Compound  Symmetry  System  Method  Remark  Result
β-Ga2O3  C2/m  S–Li defect pair (S_O–Li_i)  HSE06  S_O–Li_i(+5) may not be converged; shallow levels aren't counted  highest stable charge 5 e
sinoite (Si2N2O)  -  Al–P defect pair (AlSi–PSi)  HSE06  shallow levels aren't counted  highest stable charge 1 e; lowest stable charge -2 e
2H-MoS2  P63/mmc  vacancy of S next to interstitial H  HSE06  shallow levels aren't counted  highest stable charge 1 e; lowest stable charge -1 e
4H-SiC  P63mc  Mg on Si's site next to P on C's site  HSE06  shallow levels aren't counted  highest stable charge 2 e; lowest stable charge -1 e
wurtzite GaN  P63mc  C on N's site next to a vacancy of Ga  HSE06  C_N–v_Ga(+4) can rearrange into a lower defect; C_N–v_Ga can rearrange into a lower defect; shallow levels aren't counted  highest stable charge 4 e